Calculations on Ga0.75Al0.25P/AlP on Ga0.75Al0.25P(001) with HSE06 with spin–orbit coupling yield a conduction band step from Ga0.75Al0.25P to AlP of -0.471 eV, a valence band step from AlP to Ga0.75Al0.25P of 0.447 eV, a computed band gap of Ga0.75Al0.25P of 2.239 eV and a computed band gap of AlP of 2.216 eV.